Computed values

| Formula | Symmetry | Functional | Result |
|---|---|---|---|
| KAgFeCl5 | C2/c | r2SCAN+U+rVV10 | average Bader volume of K 21.5 Å³; average Bader volume of Ag 21.1 Å³; average Bader volume of Fe 11.4 Å³; average Bader volume of Cl 32.7 Å³ |
| STeU | Pnma | DFT (r2SCAN) | average Bader volume of U 20.2 Å³; average Bader volume of Te 32.3 Å³; average Bader volume of S 22.5 Å³ |
| Ge5Pd3Pr2 | Ibam | DFT (r2SCAN) | average Bader volume of Pr 20.6 Å³; average Bader volume of Pd 19.7 Å³; average Bader volume of Ge 18.4 Å³ |
| Zr2Pd2Al | C2/c | DFT (r2SCAN) | average Bader volume of Zr 15.4 Å³; average Bader volume of Pd 22.7 Å³; average Bader volume of Al 14.2 Å³ |